Fe₆Mn₂Nb₄Y (P6/mmm) by r2SCAN => density 7.72 g/cm^3, energy of cohesion 4.93 eV/atom, electronic density of states at the Fermi level N(EF) 0.71 per eV per atom
MgO₄Tl₂ (Fd3̄m) by HSE06 => theoretical energy gap 1.70 eV
BiSb₃Te₆ (Cm), V_Te× (site 5 of 6), simulation box of 30 atoms by r²SCAN+rVV10 => theoretical energy of the lowest unoccupied state relative to the highest occupied state 0.064 eV
MnTiO3 (R3c) by PBE+U => density 4.49 g/cm^3 [observed: density = 4.68 g/cm³ (LiNbO3 structure (MnTiO3-II))]